DFT results

formula, symmetry, system, method, remark, result
NaSr₂LaSe₄, P2/m, -1% (001) biaxial strain, DFT-r2SCAN, without LO-TO splitting, top optical phonon 182 cm⁻¹
YNbAl₄, F4̄3m, -, DFT-r2SCAN, -, sunlight absorbed by an opaque piece 44 %; daylight through a 10 nm film 15 %; mean interband ε2 from 800 to 2500 nm 31
melt-quenched amorphous SiLaCaOx (Si:La:Ca = 58:30:12), -, -, r2SCAN+rVV10, a learned potential made the glass, harmonic heat capacity (500 K) 0.631 J/(g K); harmonic heat capacity (600 K) 0.662 J/(g K)
FeRuRhGa, F4̄3m, -, DFT-r2SCAN, -, permittivity at 633 nm (ε1) 10; permittivity at 633 nm (ε2) 33
"melt-quenched amorphous Ge–Sb–Te–S (11 at.% Ge, 24 at.% Sb, 40 at.% Te and 25 at.% S)", -, -, r2SCAN+rVV10, a learned potential made the glass, density 4.941 g/cm³; Young's modulus 18.8 GPa; mean coordination 2.54; mean bond length 2.639 Å; formation energy -0.0789 eV/atom
Li5MnPt6, Immm, on the lattice of Mg5MnPt6, DFT-PBEsol, -, density of states within about 0.4 eV of the Fermi level 0.558 states/eV per atom; spin polarisation near the Fermi level 23.57 %; largest spin moment on one atom 3.516 μB
Sc₄Cu₂AgGa, R3̄m, -, DFT-r2SCAN, -, elastic constant (C11) 157 GPa; elastic constant (C12) 65.4 GPa; elastic constant (C13) 54.1 GPa; elastic constant (C33) 167 GPa; elastic constant (C44) 36.5 GPa; elastic constant (C14) -17.0 GPa
Sr₂HgIrO₆, R3̄, -, r2SCAN shifted to the HSE06 gap, -, refractive index at long wavelengths 2.61; electronic permittivity 6.79; refractive index at 589 nm 3.49; birefringence at long wavelengths 0.070; birefringence at 589 nm 0.500; onset of direct absorption at 1 per μm 1.94 eV